| Formula | Symmetry | Theory | Result |
|---|---|---|---|
| monoclinic Cu2In3Bi2 | No. 12 | DFT (PBEsol) | unit cell volume (Z = 2) 317.4 Å³; volume per atom 22.67 Å³ |
| RbLaOSe | Pmm2 | MACE-MPA-0 (machine-learned potential) | volume of the unit cell 132.1 Å³; number of formula units Z 1 |
| tetragonal CoPtAg2Al4 | No. 99 | DFT (PBEsol) | unit-cell volume (Z = 1) 115.0 Å³ |
| monoclinic MgCd2MnS4 | No. 6 | MACE-MPA-0 (machine-learned potential) | unit cell volume (8 atoms) 195.3 Å³; volume per atom 24.41 Å³ |
| cubic perovskite barium zirconate | - | DFT (PBEsol) | volume of the unit cell (5 atoms) 73.16 Å³; volume per atom 14.63 Å³ |
| hexagonal ScPd6Si2 | No. 189 | r2SCAN+rVV10 | unit-cell volume (Z = 1) 132.2 Å³ |
| gamma′-Fe3PdN | - | DFT (PBE) | cell volume (5 atoms) 57.43 Å³ |
| tetragonal Sr2ZrTiO6 | No. 87 | PET-OMat-S (machine-learned potential) | volume of the unit cell 264.0 Å³; number of atoms in the cell 20 |